According to r2SCAN+rVV10, cesium bismuth plutonium sulfide (Cs3Bi2PuS6) [No. 12] has a theoretical min. direct gap of 1.01 eV. According to r2SCAN meta-GGA, Ni2Ir [Cmcm] has a R(450 nm) of 67 %, a R(550 nm) of 70 %, a R(633 nm) of 72 % and a R(650 nm) of 72 %. At the HSE06 hybrid DFT level, intermetallic LaNi3ZnAl [No. 10] shows a theoretical bandgap of 0.00 eV. According to r2SCAN meta-GGA, lutetium zirconium niobium oxide (LuZr2NbO8) [No. 5] has an elastic shear modulus of 32 GPa and a Young's modulus (Y) of 91 GPa. According to r2SCAN+rVV10 with HSE06 band edges, a Vac_Br center in cesium bismuth bromide (Cs3Bi2Br9) [No. 164] (6i Wyckoff site with reduced coordinates (0.16, 0.84, 0.66)) has a trap level E_t − E_v (+1/0) of 1.87 eV, a trap depth E_c − E_t (+1/0) of 1.27 eV, a trap level E_t − E_v (0/-1) of 2.79 eV and a trap depth E_c − E_t (0/-1) of 0.34 eV. According to r2SCAN+rVV10, magnesium antimonide (MgSb2) [No. 96] has a magnetic moment of 0.00 μB/atom. At the r2SCAN meta-GGA level, CuAuSe3S [No. 11] shows a theoretical bandgap of 0.10 eV. According to r2SCAN meta-GGA, thallium lead manganese oxide (Tl2PbMnO6) [No. 146] has a heat of formation of -1.16 eV/atom. At the r2SCAN meta-GGA level, zinc chromium titanium sulfide (ZnCrTiS4) [No. 74] shows a minimum zinc–sulfur bond distance d_min of 2.31 Å, a minimum chromium–sulfur bond distance d_min of 2.43 Å and a minimum titanium–sulfur bond distance d_min of 2.47 Å. According to r2SCAN meta-GGA, lanthanum palladium phosphide (LaPdP) [No. 194] has a phonon cut-off frequency ν_max of 323 1/cm, an average phonon frequency of 150 1/cm, a Debye temperature from the mean lattice vibrational frequency of 288 K, a maximum phonon gap of 56 1/cm, a zero-point energy correction of 27.9 meV/atom and a constant-volume specific heat (Cv, 298 K) of 0.257 J g⁻¹ K⁻¹. According to AM05, Rb2CuAuC4 [P4/mmm] (1 + 1 superlattice) has a C33 of 346.7 GPa, a C44 of 1.42 GPa and a Voigt-Reuss-Hill Poisson ratio ν_VRH of 0.288. At the r2SCAN+rVV10 level, cesium rhenium bromide (CsReBr6) [No. 15] shows an electric field gradient V_zz at Cs of -1.67 ×10²¹ V/m², an asymmetry parameter of the electric field gradient at Cs of 0.24, an unsigned quadrupole coupling constant (QCC) of Cs of 0.138 MHz, a highest ν_NQR(Cs) of 0.029 MHz, an electric field gradient V_zz at Re of 8.90 ×10²¹ V/m² and an asymmetry parameter of the electric field gradient at Re of 0.61.